| Crystal | Space group | Functional | Result |
|---|---|---|---|
| orthorhombic MgPd3O6 | Cmmm, no. 65 | r²SCAN+rVV10 | net magnetic moment per formula unit 0.00 μB |
| trigonal TaCrMo4N6 | P3m1, no. 156 | DFT (PBEsol) | total magnetic moment 0.00 μB per formula unit |
| triclinic Sc7IrMo12O48 | P1, no. 1 | r2SCAN meta-GGA | magnetic moment 0.00 μB/formula unit |
| rhombohedral Li7CuAl8O16 | R-3m, no. 166 | HSE06 hybrid DFT | magnetic moment per formula unit 0.00 μB |
| RbNaH2 | P4/nmm | r²SCAN+rVV10 | magnetic moment 0.00 μB per formula unit |
| VNiRuGa | I-4m2 | r2SCAN meta-GGA | magnetic moment 0.00 μB per formula unit |
| monoclinic Ni5Pt4Cu | C2/m, no. 12 | r2SCAN meta-GGA | magnetic moment per formula unit 5.48 μB |
| orthorhombic CuNi2O3 | Immm, no. 71 | r²SCAN+U | total magnetic moment per formula unit 0.00 μB |
| ScRhP | P-62m | r2SCAN meta-GGA | total spin moment 0.00 μB per formula unit |
| cubic rhenium ditelluride (ReTe2) | Pa-3, no. 205 | r2SCAN meta-GGA | net moment 1.01 μB/formula unit |
| rhombohedral AsTe | R-3m, no. 166 | r²SCAN+rVV10 | total spin moment per formula unit 0.00 μB |
| hexagonal HfNiP | P-6m2, no. 187 | r2SCAN meta-GGA | magnetic moment 0.00 μB per formula unit |
| rhombohedral Fe3CoGe4 | R3, no. 146 | r2SCAN meta-GGA | net magnetic moment 0.00 μB per formula unit |
| Y2SeBr3 | Imm2 | rev-vdW-DF2 | net moment per formula unit 0.00 μB |
| orthorhombic Eu3In2P4 | Pnnm, no. 58 | PBE0 | total magnetic moment per formula unit 21.00 μB |
| tetragonal BaRuBH | P4/nmm, no. 129 | r2SCAN meta-GGA | net magnetic moment 0.00 μB per formula unit |